Within r2SCAN + spin-orbit coupling, scandium sesquisulfide (Sc2S3) (Fddd) is found to have a Seebeck coefficient along a at zero doping and T = 900 K of -267 μV K⁻¹, an intrinsic Seebeck coefficient along the b axis at 900 K of -220 μV K⁻¹ and an intrinsic c-axis thermopower at 900 K of -194 μV K⁻¹. titanium triselenide (TiSe3) (P21/m) was studied in r2SCAN + spin-orbit coupling (remark: The undoped crystal's own electrons and holes change the coefficient by 10 μV/K or more up to 10¹⁹ per cm³ at 300 K, up to 10²⁰ at 600 K and up to 10²⁰ at 900 K, and the second set's often at heavier doping and lower temperature too. Those values, of which some even have their sign reversed, hang on the gap, and on giving electrons and holes the same relaxation time. r2SCAN usually makes a gap too narrow. HSE06 gives these bands a gap of 0.46 eV), where its intrinsic Seebeck coefficient along the direction of highest electrical conductivity at 300 K equals -248 μV K⁻¹, its intrinsic Seebeck coefficient along the direction of highest electrical conductivity at 600 K equals -228 μV K⁻¹, its intrinsic Seebeck coefficient along the direction of highest electrical conductivity at 900 K equals -223 μV K⁻¹, its Seebeck coefficient S of the undoped material at 300 K along the axis of second-highest conductivity equals 247 μV K⁻¹, its Seebeck coefficient S of the undoped material at 600 K along the axis of second-highest conductivity equals 145 μV K⁻¹ and its Seebeck coefficient S of the undoped material at 900 K along the axis of second-highest conductivity equals 131 μV K⁻¹.